{"formula": "K2Ca3Co8Ge8", "sg": "I4/mmm", "xc": "r2SCAN+rVV10", "volume of the conventional unit cell [Å³]": 795.1, "number of formula units Z": 2, "volume per atom [Å³]": 18.93}
{"formula": "ordered Mg0.5Hg0.25Zn0.25S", "sg": "P3m1", "xc": "DFT-r2SCAN", "volume of the unit cell (8 atoms) [Å³]": 181.3}
{"formula": "Mn2NiAuSb2", "sg": "R3m", "xc": "DFT-PBEsol", "unit-cell volume (hexagonal axes, Z = 3) [Å³]": 338.6}
{"formula": "Cu2Al5", "sg": "P6_3/mmc", "xc": "DFT-PBE", "conventional cell volume (28 atoms) [Å³]": 424.3}